DFT results

With r²SCAN+rVV10 with HSE06 band edges, we obtain for F-43m SiGe(110) on Pna21 CdP2(100) a valence offset (film less substrate) of 0.97 eV and a conduction offset (film less substrate) of -0.13 eV.
Calculations on C2/m MnPS3(001) on P63/mmc MoTe2(0001) with r²SCAN+rVV10 with HSE06 band edges yield a valence offset (film less substrate) of -1.74 eV and a conduction offset (film less substrate) of 0.0409 eV.
Calculations on P3121 Se(10-10) on F-43m AlSb(111)B with r²SCAN+rVV10 with HSE06 band edges yield a valence offset (film less substrate) of 0.0545 eV and a conduction offset (film less substrate) of 0.0753 eV.
Calculations on Fm3̄m NaCl(100) on a P4̄m2 AlGaAs₂(001) [zincblende (100)] substrate with r²SCAN+rVV10 with HSE06 band edges yield a valence offset (film less substrate) of -3.46 eV and a conduction offset (film less substrate) of 1.47 eV.
Calculations on F4̄3m BAs(110) on a Pbcm PbO(100) substrate with r²SCAN+rVV10 with HSE06 band edges yield a valence offset (film less substrate) of 0.34 eV and a conduction offset (film less substrate) of -0.80 eV.
Calculations on Fm3̄m Ar(110) on an I4̄2d CuGaS₂(110) substrate with r²SCAN+rVV10 with HSE06 band edges yield a valence offset (film less substrate) of -5.15 eV and a conduction offset (film less substrate) of 3.08 eV.
Calculations on I4̄2d CdSnAs₂(100) on an I4̄2d ZnSnAs₂(100) substrate, lattice match 3 with r²SCAN+rVV10 with HSE06 band edges (remark: not checked against measurements) yield a valence offset (film less substrate) of -0.02 eV and a conduction offset (film less substrate) of -0.47 eV.
With r²SCAN+rVV10 with HSE06 band edges, we obtain for Fm3̄m NaCl(100) on a R3̄m RbTbS₂(101̄1) substrate (remark: 4f levels left out) a valence offset (film less substrate) of -2.22 eV and a conduction offset (film less substrate) of 1.34 eV.
Calculations on I4/mmm Rb₂CaH₄(001) on a R3̄m CuFeO₂(011̄2) substrate with r²SCAN+rVV10 with HSE06 band edges yield a valence offset (film less substrate) of -1.24 eV and a conduction offset (film less substrate) of 1.47 eV.
Calculations on Pnma YF₃(010) on an Imma SiB₃(010) substrate with r²SCAN+rVV10 with HSE06 band edges yield a valence offset (film less substrate) of -5.83 eV and a conduction offset (film less substrate) of 2.30 eV.
Calculations on P3̄m1 SrZn₂As₂(0001) on a F4̄3m BN(110) substrate with r²SCAN+rVV10 with HSE06 band edges yield a valence offset (film less substrate) of 3.43 eV and a conduction offset (film less substrate) of -1.27 eV.
With r²SCAN+rVV10 with HSE06 band edges, we obtain for Fm3̄m CdO(100) on a Cmcm InI(111) substrate, lattice match 2 a valence offset (film less substrate) of -1.50 eV and a conduction offset (film less substrate) of -2.04 eV.
With r²SCAN+rVV10 with HSE06 band edges, we obtain for I-42m Zr3GeO8(001) on P2/c ScTaO4(010) a valence offset (film less substrate) of 0.159 eV and a conduction offset (film less substrate) of 0.0816 eV.
With r²SCAN+rVV10 with HSE06 band edges, we obtain for P-4m2 Ga2AsP(100) [zincblende (110)] on R-3m RbYS2(11-20) a valence offset (film less substrate) of 1.59 eV and a conduction offset (film less substrate) of 0.126 eV.
Calculations on Pnma TcP₃(100) on a P4₂/nmc HfO₂(101) substrate with r²SCAN+rVV10 with HSE06 band edges yield a valence offset (film less substrate) of 4.10 eV and a conduction offset (film less substrate) of -1.25 eV.
With r²SCAN+rVV10 with HSE06 band edges, we obtain for P4̄m2 InGaAs₂(100) [zincblende (110)] on a Fm3̄m Cs₂PtCl₆(110) substrate a valence offset (film less substrate) of 2.42 eV and a conduction offset (film less substrate) of -0.18 eV.
With r²SCAN+rVV10 with dielectric-dependent hybrid r²SCAN band edges, we obtain for I4̄2d ZnSnSb₂(110) on a P4̄m2 CdZnTe₂(100) [zincblende (110)] substrate (remark: not checked against measurements) a valence offset (film less substrate) of 0.89 eV and a conduction offset (film less substrate) of -0.60 eV.
Calculations on I4̄m2 KGa₃(110) on a Pnma GeS(100) substrate with r²SCAN+rVV10 with HSE06 band edges yield a valence offset (film less substrate) of 0.756 eV and a conduction offset (film less substrate) of -0.413 eV.
Calculations on P6₃/mmc WSe₂(0001) on an I4̄2m Cu₂ZnGeSe₄(001) substrate with r²SCAN+rVV10 with HSE06 band edges yield a valence offset (film less substrate) of -0.35 eV and a conduction offset (film less substrate) of 0.27 eV.
Calculations on Pca2₁ ZrO₂(100) on an I4₁/a ZrGeO₄(001) substrate with r²SCAN+rVV10 with HSE06 band edges yield a valence offset (film less substrate) of 0.28 eV and a conduction offset (film less substrate) of -0.04 eV.
With r²SCAN+rVV10 with dielectric-dependent hybrid r²SCAN band edges, we obtain for F4̄3m BeTe(100) on a F4̄3m CuBr(100) substrate, lattice match 2 (remark: not checked against measurements) a valence offset (film less substrate) of 0.29 eV and a conduction offset (film less substrate) of 0.34 eV.
Calculations on Pc Ag₂ZnSiO₄(010) on an I4₁/a BaWO₄(101) substrate with r²SCAN+rVV10 with HSE06 band edges yield a valence offset (film less substrate) of 1.69 eV and a conduction offset (film less substrate) of -2.34 eV.
Calculations on R3m Sb₂TeSe₂(0001) on a Cmc2₁ Ag₅SbS₄(110) substrate with r²SCAN+rVV10 with HSE06 band edges yield a valence offset (film less substrate) of 0.886 eV and a conduction offset (film less substrate) of -0.0901 eV.
With r²SCAN+rVV10 with HSE06 band edges, we obtain for Pnna BiNbO₄(110) on a Pnma SrCaSn(101) substrate a valence offset (film less substrate) of -3.15 eV and a conduction offset (film less substrate) of 0.369 eV.